Simulation summary

Crystal & Space group & Case & Functional & Remark & Result & experiment \\
\hline
rhombohedral CsBrF2 & R-3m & lattice fixed to that of RbBrF2 & SevenNet-l3i5 (machine-learned potential) & doubtful: it relaxed to a cell whose proportions differ from the given one's by over 8% & second-order elastic constant C11 29.76 GPa; second-order elastic constant C12 27.45 GPa; second-order elastic constant C13 19.73 GPa; second-order elastic constant C33 10.17 GPa; second-order elastic constant C44 -0.87 GPa & - \\
rhombohedral VTlF6 & R-3 & - & SevenNet-0 (machine-learned potential) & doubtful: it relaxed to a cell whose proportions differ from the given one's by over 8% & second-order elastic constant C11 -15.70 GPa; second-order elastic constant C12 14.10 GPa; second-order elastic constant C13 -0.50 GPa; second-order elastic constant C33 -0.06 GPa; second-order elastic constant C44 -33.70 GPa & - \\
BaHfS3 & R-3c & - & MACE-MPA-0 (machine-learned potential) & - & second-order elastic constant C11 86.98 GPa; second-order elastic constant C12 88.18 GPa; second-order elastic constant C13 47.90 GPa; second-order elastic constant C33 103.1 GPa; second-order elastic constant C44 -28.63 GPa & - \\
AgNi3Cu3Al & R3m & - & MACE-MPA-0 (machine-learned potential) & - & second-order elastic constant C11 238.9 GPa; second-order elastic constant C12 105.2 GPa; second-order elastic constant C13 79.12 GPa; second-order elastic constant C33 245.3 GPa; second-order elastic constant C44 26.61 GPa & - \\
spinel nickel chromite & Fd-3m & - & MS2 & in the listed cell's axes, as a mean over any domains of the calculated Imma structure & second-order elastic constant C11 260 GPa; second-order elastic constant C12 162 GPa; second-order elastic constant C13 162 GPa; second-order elastic constant C33 260 GPa; second-order elastic constant C44 79.2 GPa; second-order elastic constant C66 79.2 GPa & C11 252 GPa (spinel), C12 140 GPa (spinel), C44 83.5 GPa (spinel) \\
cubic PbU & Pm-3m & - & DFT (r2SCAN) & doubtful: the cell is unstable against strain in DFT & second-order elastic constant C11 59.22 GPa; second-order elastic constant C12 75.08 GPa; second-order elastic constant C44 41.49 GPa & - \\
tetragonal IrTa & P4/nmm & - & PET-OMat-S (machine-learned potential) & - & second-order elastic constant C11 213.5 GPa; second-order elastic constant C12 260.4 GPa; second-order elastic constant C13 187.8 GPa; second-order elastic constant C33 280.1 GPa; second-order elastic constant C44 83.59 GPa & - \\